DFT results

formula  space group  method  result  measured
magnesium mercury selenide Mg2HgSe3  Cc, monoclinic  DFT-r2SCAN  G 16 GPa; modulus of elasticity 44 GPa  -
bismuth thiophosphate (BiPS4)  P21/c, monoclinic  r2SCAN+rVV10  G 9.9 GPa; modulus of elasticity 25.7 GPa; Poisson's coefficient ν 0.29; density 4.10 g/cm^3; K 18.0 GPa; AU 4.2  BiPS4 (Ibca): density 4.18 g/cm³ (single crystal, directly measured density)